{"formula": "Sc5RhPd4", "sg": "P4/mmm", "xc": "r²SCAN", "volume [Å³/atom]": 17.6}
{"formula": "La6MoO12", "sg": "R-3", "case": "O vacancy, site 18f at 0.04 0.18 0.89, in the growth that favours it most", "xc": "r2SCAN with HSE06 band edges", "remark": "further charges may be stable", "formation energy with Fermi level in mid gap [eV]": -0.67}
{"formula": "Eu2CuGe4O12", "sg": "P-1", "xc": "r2SCAN+U", "energy above hull [meV/atom]": 29, "density [g/cm³]": 5.45}
{"formula": "body-centered cubic sodium", "xc": "r²SCAN", "nearest neighbours (Na–Na) [Å]": 3.66}
{"formula": "Mg2In2Se4S", "sg": "P-3m1", "xc": "r2SCAN+rVV10", "mean phonon frequency (Mg) [cm-1]": 206, "mean phonon frequency (In) [cm-1]": 128, "mean phonon frequency (Se) [cm-1]": 143, "mean phonon frequency (S) [cm-1]": 181}
{"formula": "DyPd2In", "sg": "Fm-3m", "xc": "r²SCAN", "states at the Fermi level [per eV per atom]": 0.48}
{"formula": "Ti2NbC3 (203)", "sg": "Pnma", "xc": "r²SCAN", "work function [eV]": 3.91}
{"formula": "RhV3S8", "sg": "C2", "xc": "r2SCAN+rVV10", "magnetisation [T]": 0.11, "spin polarisation at Fermi level [%]": 100}
{"formula": "LaRh2Al9", "sg": "P6/mmm", "xc": "r²SCAN", "interband ε2 (3 eV)": 17, "interband ε2 (5 eV)": 6.6}
{"formula": "ScFeNiP2", "sg": "I-4m2", "xc": "r²SCAN", "elastic constant (C11) [GPa]": 280, "elastic constant (C12) [GPa]": 73.1, "elastic constant (C13) [GPa]": 110, "elastic constant (C33) [GPa]": 298, "elastic constant (C44) [GPa]": 97.0, "elastic constant (C66) [GPa]": 87.3}
{"formula": "BiSnTe3", "sg": "R-3", "xc": "r2SCAN+rVV10", "shear modulus [GPa]": 13, "Young's modulus [GPa]": 34}
{"formula": "Y4O", "sg": "C2/c", "xc": "r2SCAN+rVV10", "electrons per atom (filled shells, Y 4d)": 1.8, "band centre from the Fermi level (filled shells, Y 4d) [eV]": -1.12, "electrons per atom (filled shells, O 2p)": 4.8, "band centre from the Fermi level (filled shells, O 2p) [eV]": -5.74}